Simulation summary

r2SCAN+rVV10 gives C2/m Ga4GeO8(20-1) on I4/mcm SrS2(100) a work of separation of 0.49 J/m², a shortest distance across of 2.36 Å and an interface dipole of 1.08 eV.

r2SCAN+rVV10 predicts that Cmc21 Gd3GaO6(110) on Cmc21 Si2N2O(110) has a work of separation of 2.25 J/m², a shortest distance across of 1.59 Å and an interface dipole of -2.24 eV.

r2SCAN+rVV10 gives Pd(111) (Fm-3m) deposited on Na3As(0001) (P63/mmc) (remark: this method failed a lab check: work of separation) a work of separation of 1.37 J/m².

r2SCAN+rVV10 predicts that In(101) on Ti-ended CaTiO3(010) (orthorhombic perovskite structure) (remark: this method failed a lab check: a work of adhesion's change between two substrates) has a work of separation of 0.64 J/m², a work of adhesion (at most twice the metal's surface energy) of 0.64 J/m² and a contact angle of 76 degrees.

r2SCAN+rVV10 predicts that I41/amd BaCu2O2(001) on F-43m BeS(110) has a work of separation of 1.09 J/m², a shortest distance across of 1.50 Å and an interface dipole of -1.98 eV.

r2SCAN+rVV10 gives InN(0001)A (P63mc) deposited on MgI2(0001) (P-3m1) a work of separation of 0.29 J/m² and a shortest distance across of 3.33 Å.

r2SCAN+rVV10 gives CdS(100) (F-43m) deposited on CdSnP2(100) (I-42d), fit 2 a work of separation of 2.14 J/m² and a shortest distance across of 2.45 Å.

r2SCAN+rVV10 gives P6/mmm HfB2(0001) on P-3m1 BaMg2Sb2(0001) (remark: this method failed a lab check: work of separation) a work of separation of 1.99 J/m².